{"compound": "Se3 V1", "space_group": "Cmcm", "system": "at 1 gigapascals", "method": "rev-vdW-DF2", "density of states within about 0.2 eV of the Fermi energy [states/eV per atom]": 0.442}